DFT results

r²SCAN predicts that orthorhombic CaZn$_{3}$Ga$_{2}$ [#71] has an E_above_hull of 101 meV per atom, an energy of cohesion of 2.29 eV per atom, a density of states at the Fermi level of 0.24 per eV per atom, a Sommerfeld parameter γ from the bare DOS at E$_{F}$ of 3.42 mJ/(mol K²) and a density of 5.69 g cm⁻³.
In the lab, Li2O2 (P63/mmc) shows a heat capacity of 70.6 J/(mol K) (298 K). r2SCAN, harmonic, at constant volume predicts that hexagonal lithium peroxide (Li2O2) [#187] has a harmonic heat capacity C$_{V}$ at 298 K (r2SCAN) of 72.8 J/(mol K).
r²SCAN predicts that orthorhombic V$_{6}$FeRu$_{5}$ [#71] has an E_above_hull of 41 meV per atom, an energy of cohesion of 5.62 eV per atom, a density of states at the Fermi level of 0.98 per eV per atom, a Sommerfeld parameter γ from the bare DOS at E$_{F}$ of 27.7 mJ/(mol K²) and a density of 9.04 g cm⁻³.
r²SCAN gives orthorhombic TiAlGe [#63] an E_above_hull of 46 meV per atom, an energy of cohesion of 4.50 eV per atom, a density of states at the Fermi level of 0.39 per eV per atom, a Sommerfeld parameter γ from the bare DOS at E$_{F}$ of 2.76 mJ/(mol K²) and a density of 5.20 g cm⁻³.
r²SCAN gives orthorhombic Mn$_{2}$CoSb [#44] an E_above_hull of 215 meV per atom, an energy of cohesion of 3.43 eV per atom, a density of states at the Fermi level of 0.57 per eV per atom, a Sommerfeld parameter γ from the bare DOS at E$_{F}$ of 5.40 mJ/(mol K²), a density of 7.96 g cm⁻³ and an E$_{form}$ (SOC) of 0.002 eV per atom.
r2SCAN, harmonic predicts that tetragonal TiNi$_{6}$Zn [#123] has a vibrational contribution to the entropy at 298 K using the r²SCAN functional of 220.8 J/(mol K), a highest Γ-point phonon frequency without LO-TO splitting (r2SCAN) of 288 cm-1, a r²SCAN minimum phonon frequency (negative if imaginary, otherwise set to 0) of 0 cm-1, a frequency of the lowest-lying optic mode at the Brillouin-zone centre (r²SCAN, imaginary taken as negative) of 140 cm-1, an average phonon frequency (r2SCAN) of 203 cm-1 and a DFT-r2SCAN zero point energy of 37.8 meV per atom.
r²SCAN predicts that Zr3Rh2PtZn3 [P-62m] has an E_above_hull of 44 meV per atom, an energy of cohesion of 4.98 eV per atom, a density of states at the Fermi level of 0.70 per eV per atom, a Sommerfeld parameter γ from the bare DOS at E$_{F}$ of 14.85 mJ/(mol K²), a density of 9.47 g cm⁻³ and an E$_{form}$ (SOC) of -0.746 eV per atom.
r2SCAN+rVV10 gives tetragonal Ni$_{5}$SbSe$_{2}$ [#139] an E_above_hull of 0.0 meV per atom, an energy of cohesion of 4.35 eV per atom, a density of states at the Fermi level of 0.66 per eV per atom, a Sommerfeld parameter γ from the bare DOS at E$_{F}$ of 12.48 mJ/(mol K²), a density of 7.81 g cm⁻³ and an E$_{form}$ (SOC) of -0.252 eV per atom.